Simulation summary

Rh2Co5RuNi4 (Cm) by DFT (PBEsol) (remark: doubtful: it relaxed to a cell whose proportions differ from the given one's by over 8%) => unit cell volume 271.0 Å³, number of atoms in the cell 24, volume per atom 11.29 Å³
TiWCo6 (Fm-3m) by vdW-DF2 => cell volume (32 atoms) 390.4 Å³, volume per atom 12.20 Å³
Ta3Mo2 (R-3m) by DFT (PBEsol) => volume of the unit cell (hexagonal axes, 15 atoms) 248.8 Å³
TaW3Si3Ge (Pmm2) by DFT (PBEsol) => cell volume (Z = 1) 119.8 Å³
TiVBr6 (P1) by r2SCAN+U+rVV10 => unit cell volume 226.1 Å³, number of atoms in the cell 8, volume per atom 28.26 Å³
PtCuAl (F-43m) by PET-OMat-S (machine-learned potential) => cell volume V (12 atoms) 190.5 Å³, volume per atom 15.88 Å³
In7AlP2As6 (Pm) by DFT-LDA => volume of the conventional unit cell 419.1 Å³, number of atoms in the cell 16, volume per atom 26.19 Å³
Mo2Sn2C (P63/mmc) by BEEF-vdW => unit cell volume 174.6 Å³, number of formula units Z 2
CaCdSn (P-62m) by PET-OMat-S (machine-learned potential) => conventional cell volume (Z = 3) 245.4 Å³
Ti5CN4 (R-3m) by PET-OMat-S (machine-learned potential) => volume of the unit cell (hexagonal axes) 292.1 Å³, number of atoms in the cell 30, volume per atom 9.735 Å³
PrB12 (Fm-3m) by DFT (r2SCAN) => cell volume (Z = 4) 438.4 Å³
Ti2Pd3 (Cmcm) by DFT (PBE) => unit cell volume (Z = 4) 314.3 Å³
V5RhIn2 (P-4m2) by MACE-MPA-0 (machine-learned potential) => unit-cell volume 122.3 Å³, number of atoms in the cell 8, volume per atom 15.29 Å³
MgHg2ZnTe4 (R3m) by DFT (PBEsol) => cell volume (hexagonal axes) 781.9 Å³, number of formula units Z 3, volume per atom 32.58 Å³
Nb5Ge3 (I4/mcm) by DFT (PBE) => unit-cell volume 542.8 Å³, number of atoms in the cell 32, volume per atom 16.96 Å³
Li2PbSSe2 (Cmc2_1) by PBE0-1/3 => volume of the conventional unit cell 605.7 Å³, number of atoms in the cell 24, volume per atom 25.24 Å³
Li3Zn2SbO6 (C2/m) by DFT-LDA => cell volume V 222.6 Å³, number of atoms in the cell 24
RuCuAl6 (Cmmm) by DFT (r2SCAN) => unit cell volume 237.4 Å³, number of atoms in the cell 16
Ta8Ge (R-3) by DFT (r2SCAN) => unit-cell volume (hexagonal axes) 479.2 Å³, number of formula units Z 3
C15H22O (P2_1) by r2SCAN+rVV10 => volume of the unit cell 606.5 Å³, number of formula units Z 2, volume per atom 7.980 Å³
Cu3Co (Pmm2) by PET-OMat-S (machine-learned potential) => unit cell volume 46.31 Å³, number of formula units Z 1
KAs4O6Br (P6/mmm) by vdW-DF-cx => unit cell volume (Z = 1) 214.4 Å³, volume per atom 17.87 Å³
Sc3PtO (Pm-3m) by SCAN => unit cell volume 79.30 Å³, number of formula units Z 1
P2Se5 (Fdd2) by DFT (r2SCAN) => unit-cell volume (56 atoms) 1983 Å³